Rb2PtAs2 (space group Cmcm) | PBE | computed minimum vertical gap between the valence and conduction bands: 0.41 eV
monoclinic ordered MnAs0.25P0.75 (space group Pm, No. 6) | r2SCAN | square root of the Fermi-surface average of v_F²: 2.54 10⁵ m/s